Computed values

| crystal | symmetry | system | theory | remark | result | observed |
|---|---|---|---|---|---|---|
| Ba$_{4}$NpPu$_{3}$O$_{12}$ | R$\bar{3}$, rhombohedral | - | r2SCAN+U | - | magnetisation 0.31 T | - |
| Mo$_{3}$C$_{2}$ | R$\bar{3}$c, rhombohedral | - | DFT-r2SCAN | - | mean Bader basin volume (Mo) 13.3 Å³; mean Bader basin volume (C) 9.3 Å³ | - |
| InGa$_{7}$Te$_{2}$Se$_{6}$ | P3m1, trigonal | - | r2SCAN+D3(BJ) | - | formation energy -0.6 eV per atom | - |
| Ca$_{2}$TiVO$_{6}$ | P2$_{1}$/m, monoclinic | - | DFT-HSE06 | - | computed least direct gap 2.24 eV | - |
| BaFeCr$_{2}$O$_{8}$ | C2/m, monoclinic | - | r2SCAN+U | - | energy above hull 56 meV/atom; density 3.87 g/cm³ | - |
| Zn$_{8}$SeTe$_{7}$ | P3m1, trigonal | ε$_{biax}$ = -3% in the (10$\bar{1}$0) plane, all other strains zero | DFT-HSE06 | - | lowest optical phonon at the zone centre (negative if imaginary) 20.00 cm⁻¹ | - |
| NiCo2Te4 | C2/m | - | DFT-r2SCAN | - | field gradient Vzz (Ni) -3.56 ×10²¹ V/m²; field gradient's asymmetry (Ni) 0.12; quadrupole coupling size (Ni) 13.9 MHz; highest NQR line (Ni) 6.98 MHz; field gradient Vzz (Co) 1.17 ×10²¹ V/m²; field gradient's asymmetry (Co) 0.23 | - |
| Ni$_{3}$Zn$_{2}$Sb | P$\bar{3}$m1, trigonal | - | DFT-r2SCAN | - | states at Fermi level with spin-orbit coupling 0.44 per eV per atom | - |
| amorphous lanthanum silicon oxide (Si/(La+Si) = 0.25) | - | - | r2SCAN+rVV10 | a learned potential made the glass | density 5.579 g/cm³; Young's modulus 78.8 GPa; mean coordination of the cations 6.17; mean bond length 2.353 Å; formation energy -3.58 eV/atom | - |
| HfCoPdIn | P4/nmm, tetragonal | - | DFT-PBEsol | - | computed band gap 0.0 eV | - |
| Tl3Cu2CdF9 | P-3m1 | - | DFT-r2SCAN | - | volume 15 Å³ per atom | - |
| In$_{3}$Ga$_{2}$N$_{4}$As | R3m, rhombohedral | uniaxially strained by +0.75% along [0001] | DFT-PBEsol | - | lowest optical phonon at the zone centre (negative if imaginary) 42.25 cm⁻¹ | - |
| amorphous hafnium strontium oxide (Sr/(Hf+Sr) = 0.24) | - | - | r2SCAN+rVV10 | a learned potential made the glass | density 8.196 g/cm³; Young's modulus 117.101 GPa; mean coordination of the cations 6.468; mean bond length 2.230 Å; formation energy -3.659 eV/atom | - |
| C$_{11}$H$_{13}$N$_{5}$O$_{5}$ | P1, triclinic | - | r2SCAN+rVV10 | - | computed least direct gap 3.21 eV | - |
| VRh$_{3}$/N-terminated diamond(100) contact | - | - | r2SCAN with HSE06 band edges | this method failed its lab check | electron barrier 2.70 eV; hole barrier 2.59 eV | - |
| Ba2BiIrO6 | R-3 | - | DFT-r2SCAN | - | bulk modulus 137 GPa | - |
| TaPt5 | P-62m | - | PET-OMAD-S (machine-learned potential) | - | volume 15 Å³ per atom | - |
| BaCu$_{2}$GeS$_{4}$ | P3$_{1}$21, trigonal | - | DFT-r2SCAN | - | density 4.47 g/cm³; energy above competing phases -3 meV/atom; cohesive energy 4.16 eV/atom | BaCu2GeS4 (trigonal): density = 4.43 g/cm³ (from lattice parameters, X-ray) |
| NaTlOsF$_{6}$ | P312, trigonal | - | DFT-r2SCAN | - | volume 18 Å³ per atom | - |
| RbFeCrTe$_{3}$ | P2$_{1}$/m, monoclinic | - | r2SCAN+rVV10 | - | formation energy -0.6 eV per atom | - |
| TlAgF4 | P21/c | - | derived from G0W0@HSE06 | - | widening of HSE06's gap by G0W0 1.48 eV | - |
| BaTcF$_{6}$ | R$\bar{3}$, rhombohedral | - | DFT-r2SCAN | - | effective density of valence states at 300 K 2.5e+21 per cm³; distance to the next valence band of its spin 0.00 eV; distance to the valence top of the other spin 2.53 eV | - |
| amorphous La2O3 | - | Au on La's site, mean over sites | DFT-r2SCAN | the same calculation in HSE06 failed its lab check; a learned potential made the glass | transition level above valence band (+1/0) 0.14 eV; transition level above valence band (0/-1) 1.42 eV; transition level above valence band (-1/-2) 0.60 eV; transition level above valence band (0/-2) 1.01 eV | - |
| Dion–Jacobson CsBa$_{2}$Ta$_{3}$O$_{10}$ | - | - | DFT-r2SCAN | - | r2SCAN gap without the coupling 2.47 eV | - |
| Ti$_{2}$TaMoC$_{4}$ | P2/m, monoclinic | - | r2SCAN with the coupling to phonons | - | Sommerfeld coefficient γ in r2SCAN 11.18 mJ/(mol K²) | - |
| CeHo3S6 | P21/m | at 300 K | DFT-r2SCAN | - | frequency below which heat is carried in 100 nm grains (50%) 57 cm-1; frequency below which heat is carried in 100 nm grains (90%) 112 cm-1 | - |
| YScAu2Ge2 | P3m1 | - | DFT-r2SCAN | - | states at Fermi level with spin-orbit coupling 0.15 per eV per atom | - |
| YNiBC | P4/nmm | - | DFT-r2SCAN | - | formation energy -0.6 eV per atom | - |
| Hf$_{2}$NbAl | Cmcm, orthorhombic | - | DFT-PBEsol | - | density of states within about 0.2 eV of the Fermi level 0.795 states/eV per atom; shear modulus (Hill average) 51.20 GPa; Young's modulus (Hill average) 135.7 GPa; Poisson's ratio (Hill average) 0.325; longitudinal speed of sound in a polycrystal 4.332 km/s; transverse speed of sound in a polycrystal 2.205 km/s | - |
| ferroelectric LiNbO$_{3}$ | - | Al atom occupying a Li lattice site (AlLi), at the defect's most favorable μ limit | r2SCAN with HSE06 band edges | further charges may be stable | formation energy with Fermi level at valence band top (charge +2) -7.63 eV; formation energy with Fermi level at valence band top (charge +1) -3.21 eV | - |
| MnFe$_{3}$Pb$_{4}$ | R3, rhombohedral | - | DFT (LDA) | doubtful: it includes the strain energy of another functional's geometry | formation energy 0.7 eV per atom | - |
| ScMgInSn | Pmmm, orthorhombic | - | DFT-r2SCAN | - | width of hyperbolic range 0.00 eV; mean interband ε2 from 800 to 2500 nm 28 | - |